First-principles data

* PtNi (Pmmn): r²SCAN intraband plasma frequency 6.55 eV, root-mean-square Fermi velocity 4.44 ×10⁵ m/s, product of electrical resistivity ρ and carrier mean free path λ 6.39 ×10⁻¹⁶ Ω m², lowest plasma frequency ω$_{p}$ 6.26 eV, highest plasma frequency ω$_{p}$ in any direction 6.91 eV, ρλ product along the best axis 6.06 ×10⁻¹⁶ Ω m²
* Pt$_{5}$Fe$_{4}$Mo (P4/mmm): r²SCAN intraband plasma frequency 4.82 eV, root-mean-square Fermi velocity 4.66 ×10⁵ m/s, product of electrical resistivity ρ and carrier mean free path λ 10.7 ×10⁻¹⁶ Ω m², lowest plasma frequency ω$_{p}$ 2.44 eV, highest plasma frequency ω$_{p}$ in any direction 5.65 eV, ρλ product along the best axis 7.76 ×10⁻¹⁶ Ω m²
* SnLa$_{2}$As (Cmcm): r²SCAN+rVV10 intraband plasma frequency 2.19 eV, root-mean-square Fermi velocity 3.33 ×10⁵ m/s, product of electrical resistivity ρ and carrier mean free path λ 38.8 ×10⁻¹⁶ Ω m², lowest plasma frequency ω$_{p}$ 1.69 eV, highest plasma frequency ω$_{p}$ in any direction 2.79 eV, ρλ product along the best axis 23.1 ×10⁻¹⁶ Ω m²
* Y$_{3}$LaSb$_{4}$ (Cmmm): r²SCAN+rVV10 intraband plasma frequency 1.76 eV, root-mean-square Fermi velocity 5.85 ×10⁵ m/s, product of electrical resistivity ρ and carrier mean free path λ 96.5 ×10⁻¹⁶ Ω m², lowest plasma frequency ω$_{p}$ 1.69 eV, highest plasma frequency ω$_{p}$ in any direction 1.88 eV, ρλ product along the best axis 86.5 ×10⁻¹⁶ Ω m²
* PtCa$_{2}$Si$_{2}$ (C2/m): r²SCAN intraband plasma frequency 3.44 eV, root-mean-square Fermi velocity 5.28 ×10⁵ m/s, product of electrical resistivity ρ and carrier mean free path λ 23.4 ×10⁻¹⁶ Ω m², lowest plasma frequency ω$_{p}$ 2.08 eV, highest plasma frequency ω$_{p}$ in any direction 4.49 eV, ρλ product along the best axis 14.1 ×10⁻¹⁶ Ω m²
* Mg4Ag5Sn (P4/mmm): r²SCAN intraband plasma frequency 6.37 eV, root-mean-square Fermi velocity 10.9 ×10⁵ m/s, product of electrical resistivity ρ and carrier mean free path λ 13.8 ×10⁻¹⁶ Ω m², lowest plasma frequency ω$_{p}$ 4.87 eV, highest plasma frequency ω$_{p}$ in any direction 7.00 eV, ρλ product along the best axis 11.8 ×10⁻¹⁶ Ω m²
* Y$_{11}$La$_{4}$S$_{22}$ (C2/m): r²SCAN intraband plasma frequency 1.08 eV, root-mean-square Fermi velocity 3.91 ×10⁵ m/s, product of electrical resistivity ρ and carrier mean free path λ 175 ×10⁻¹⁶ Ω m², lowest plasma frequency ω$_{p}$ 0.35 eV, highest plasma frequency ω$_{p}$ in any direction 1.71 eV, ρλ product along the best axis 73.5 ×10⁻¹⁶ Ω m²
* Ir$_{4}$VMg$_{3}$ (P4/mmm): r²SCAN intraband plasma frequency 4.89 eV, root-mean-square Fermi velocity 4.87 ×10⁵ m/s, product of electrical resistivity ρ and carrier mean free path λ 12.4 ×10⁻¹⁶ Ω m², lowest plasma frequency ω$_{p}$ 2.19 eV, highest plasma frequency ω$_{p}$ in any direction 5.79 eV, ρλ product along the best axis 9.06 ×10⁻¹⁶ Ω m²